Crystal, Symmetry, Method, Formation energy per atom including spin-orbit coupling [eV per atom], Electronic density of states N(E_F) with SO coupling [per eV per atom]
monoclinic YCm5N6, "C2/m, monoclinic", r2SCAN, -1.635, 0.10